Calculated properties

r²SCAN+rVV10 run on calcite (CaCO3) finished: net magnetic moment = 0.00 μB/formula unit